Formula; Space group; Method; Remark; Result
tetragonal FeYB; P4/nmm; r2SCAN+rVV10; the magnetic order is undecided; magnetic moment 1.6 μB per formula unit
cubic MoV₃C₃; I4̄3m; r2SCAN; -; total spin moment 0.00 μB per formula unit
tetragonal BiMg₂I; I4̄2d; r2SCAN+rVV10; -; net moment 0.00 μB/formula unit
trigonal Ir₂SrO₆; P3̄1m; MS-B86bl; other calculations of this phase find no net moment; net magnetic moment 1.94 μB/formula unit
monoclinic CrNa₂Cl₄; P2₁/c; PBE; -; total spin moment 0.00 μB per formula unit
MnGaAl; P42/mmc; PBEsol+SOC; other calculations of this phase find no net moment; total magnetic moment 1.26 μB per formula unit
cubic Co₂VGe; Fm3̄m; PBE; -; total moment μ_tot 2.99 μB per formula unit
hexagonal CrSe; P6₃/mmc; PBEsol; not the ground state; total spin moment per formula unit 3.30 μB
rocksalt CoO; Fm3̄m; vdW-DF-cx; not the ground state; total magnetic moment per formula unit 2.56 μ_B
tetragonal Ni₉CoFe₂; P4/mmm; LDA; -; total magnetic moment per formula unit 12.33 μB
Y3O4Cl; Cmcm; r2SCAN; -; total spin moment 0.00 μB/formula unit
monoclinic PtMnNiO₅; Cc; r2SCAN+U; the magnetic order is undecided; magnetic moment per formula unit 0.00 μB